Q: What does r2SCAN+rVV10 give for Y2BaTe4 (Cmcm)?
A: The ΔE(VB1–VB2) is 0.00 eV.

Task: estimate the r²SCAN result for Ba2PdF6 (Cmce).
Answer: ΔE(VB1–VB2) 0.00 eV

Task: estimate the r2SCAN+rVV10 result for C8H5Cl2NO (P2_1/c).
Answer: ΔE(VB1–VB2) 0.00 eV

Task: estimate the r²SCAN result for CaMg30ZnO32 (P4/mmm).
Answer: ΔE(VB1–VB2) 0.31 eV

Task: estimate the r2SCAN+rVV10 result for Pm2PrTl3Te6 (C2/m).
Answer: ΔE(VB1–VB2) 0.90 eV

Task: estimate the r²SCAN result for Na2PdSe2O8 (P-1).
Answer: ΔE(VB1–VB2) 0.06 eV

Q: What does r²SCAN give for WTeO6 (Fm-3m)?
A: The ΔE(VB1–VB2) is 0.00 eV.

Task: estimate the r2SCAN+rVV10 result for C3H9N9O (P2_1).
Answer: ΔE(VB1–VB2) 0.00 eV

Task: estimate the r2SCAN+rVV10 result for C18H18Br2N2O2 (P-1).
Answer: ΔE(VB1–VB2) 0.03 eV

Task: estimate the r2SCAN+rVV10 result for K3AsBr6 (P2_1/c).
Answer: ΔE(VB1–VB2) 0.00 eV

Q: What does r²SCAN give for TiCuAgSe3 (P2_1/m)?
A: The ΔE(VB1–VB2) is 0.21 eV.

Q: What does r2SCAN+rVV10 give for Cd2O3H2 (P-3m1)?
A: The ΔE(VB1–VB2) is 0.00 eV.

Task: estimate the r2SCAN+rVV10 result for BaNa2SiS4 (I-42m).
Answer: ΔE(VB1–VB2) 0.23 eV

Task: estimate the r2SCAN+rVV10 result for AlRbCs2As2 (Ibam).
Answer: ΔE(VB1–VB2) 0.33 eV

Task: estimate the r2SCAN+rVV10 result for Hg2TlCsSe4 (I222).
Answer: ΔE(VB1–VB2) 0.02 eV

Task: estimate the r2SCAN+rVV10 result for RbCsSiTe3 (C2/m).
Answer: ΔE(VB1–VB2) 0.07 eV